formula, space group, theory, convex hull distance ΔE_hull [meV/atom], N(E_F) [per eV per atom], bare electronic specific heat coefficient γ [mJ/(mol K²)], density [g cm⁻³]
Cl9 Li1 Rb3 V2, "C2/m, monoclinic", r²SCAN+U+rVV10, 28, 0.26, 9.2, 3.15